Calculated properties

When Ga3Pt4ZrSr2 [#115] is calculated with r2SCAN, the (ρλ)_max (worst transport axis) is 83.1 ×10⁻¹⁶ Ω m².
When In3Zn11 [#71] is calculated with r2SCAN, the (ρλ)_max (worst transport axis) is 9.32 ×10⁻¹⁶ Ω m².